| formula | method | remark | result |
|---|---|---|---|
| 61.3HfO2·15.6Al2O3·23.1SiO2 glass | r2SCAN+rVV10 | a learned potential made the glass; this method failed its lab check; its conductivities tend to be low | Allen-Feldman thermal conductivity at 100 K 0.339 W/(m K); Allen-Feldman thermal conductivity at 150 K 0.483 W/(m K); Allen-Feldman thermal conductivity at 200 K 0.595 W/(m K); Allen-Feldman thermal conductivity at 250 K 0.679 W/(m K); Allen-Feldman thermal conductivity at 400 K 0.824 W/(m K); Allen-Feldman thermal conductivity at 500 K 0.872 W/(m K) |
| Si57H43 glass (ρ = 1.873 g/cm³) | r2SCAN+rVV10 | a learned potential made the glass; this method failed its lab check; its conductivities tend to be low | Allen-Feldman thermal conductivity at 600 K 0.514 W/(m K) |
| Sn9Sb16Se75 glass | r2SCAN+rVV10 | a learned potential made the glass; this method failed its lab check; its conductivities tend to be low | Allen-Feldman thermal conductivity at 600 K 0.147 W/(m K) |
| amorphous In65Zn35 oxide | r2SCAN+rVV10 | a learned potential made the glass; this method failed its lab check; its conductivities tend to be low | Allen-Feldman thermal conductivity at 600 K 0.910 W/(m K) |
| Ge36Te39S25 glass | r2SCAN+rVV10 | a learned potential made the glass; this method failed its lab check; its conductivities tend to be low | Allen-Feldman thermal conductivity at 600 K 0.145 W/(m K) |
| 34.2In2O3·34.9SiO2·30.9SnO2 glass | r2SCAN+rVV10 | a learned potential made the glass; this method failed its lab check; its conductivities tend to be low | Allen-Feldman thermal conductivity at 600 K 0.727 W/(m K) |
| 29.7Y2O3·31.9SiO2·15.2Lu2O3·23.2HfO2 glass | r2SCAN+rVV10 | a learned potential made the glass; this method failed its lab check; its conductivities tend to be low | Allen-Feldman thermal conductivity at 600 K 0.799 W/(m K) |
| As17Sb24Te8Se51 glass | r2SCAN+rVV10 | a learned potential made the glass; this method failed its lab check; its conductivities tend to be low | Allen-Feldman thermal conductivity at 600 K 0.158 W/(m K) |
| amorphous Sb15Se75Te10 | r2SCAN+rVV10 | a learned potential made the glass; this method failed its lab check; its conductivities tend to be low | Allen-Feldman thermal conductivity at 600 K 0.145 W/(m K) |
| amorphous As44In18S38 | r2SCAN+rVV10 | a learned potential made the glass; this method failed its lab check; its conductivities tend to be low | Allen-Feldman thermal conductivity at 600 K 0.223 W/(m K) |
| amorphous C60H23Si9O8 at 2.259 g/cm³ | r2SCAN+rVV10 | a learned potential made the glass; this method failed its lab check; its conductivities tend to be low | Allen-Feldman thermal conductivity at 100 K 0.383 W/(m K); Allen-Feldman thermal conductivity at 150 K 0.616 W/(m K); Allen-Feldman thermal conductivity at 200 K 0.815 W/(m K); Allen-Feldman thermal conductivity at 250 K 0.980 W/(m K); Allen-Feldman thermal conductivity at 400 K 1.31 W/(m K); Allen-Feldman thermal conductivity at 500 K 1.43 W/(m K) |
| amorphous Hf51Si38Al11 oxide | r2SCAN+rVV10 | a learned potential made the glass; this method failed its lab check; its conductivities tend to be low | Allen-Feldman thermal conductivity at 100 K 0.341 W/(m K); Allen-Feldman thermal conductivity at 150 K 0.466 W/(m K); Allen-Feldman thermal conductivity at 200 K 0.558 W/(m K); Allen-Feldman thermal conductivity at 250 K 0.627 W/(m K); Allen-Feldman thermal conductivity at 400 K 0.748 W/(m K); Allen-Feldman thermal conductivity at 500 K 0.789 W/(m K) |
| 37Al2O3·43.8HfO2·19.2ZrO2 glass | r2SCAN+rVV10 | a learned potential made the glass; this method failed its lab check; its conductivities tend to be low | Allen-Feldman thermal conductivity at 100 K 0.399 W/(m K); Allen-Feldman thermal conductivity at 150 K 0.600 W/(m K); Allen-Feldman thermal conductivity at 200 K 0.758 W/(m K); Allen-Feldman thermal conductivity at 250 K 0.877 W/(m K); Allen-Feldman thermal conductivity at 400 K 1.08 W/(m K); Allen-Feldman thermal conductivity at 500 K 1.14 W/(m K) |
| 71SnO2·16WO3·13MgO glass | r2SCAN+rVV10 | a learned potential made the glass; this method failed its lab check; its conductivities tend to be low | Allen-Feldman thermal conductivity at 600 K 0.826 W/(m K) |
| Ge34Te45Se21 glass | r2SCAN+rVV10 | a learned potential made the glass; this method failed its lab check; its conductivities tend to be low | Allen-Feldman thermal conductivity at 100 K 0.131 W/(m K); Allen-Feldman thermal conductivity at 150 K 0.137 W/(m K); Allen-Feldman thermal conductivity at 200 K 0.139 W/(m K); Allen-Feldman thermal conductivity at 250 K 0.140 W/(m K); Allen-Feldman thermal conductivity at 400 K 0.141 W/(m K); Allen-Feldman thermal conductivity at 500 K 0.142 W/(m K) |
| 43.9In2O3·28.8MgO·27.3ZnO glass | r2SCAN+rVV10 | a learned potential made the glass; this method failed its lab check; its conductivities tend to be low | Allen-Feldman thermal conductivity at 100 K 0.418 W/(m K); Allen-Feldman thermal conductivity at 150 K 0.555 W/(m K); Allen-Feldman thermal conductivity at 200 K 0.652 W/(m K); Allen-Feldman thermal conductivity at 250 K 0.718 W/(m K); Allen-Feldman thermal conductivity at 400 K 0.818 W/(m K); Allen-Feldman thermal conductivity at 500 K 0.847 W/(m K) |